WPt5 in P-62m by PBEsol -> volume 15.0 Å³ per atom